Calculated properties

According to HSE06, the F_O defect in a-W25O75 (remark: this method failed its lab check; a learned potential made the glass; the carrier often lies away from the defect) has a σ of ε(0/-1) − E_VBM over sites of 0.20 eV and a σ of ε(+1/-1) − E_VBM over sites of 0.18 eV.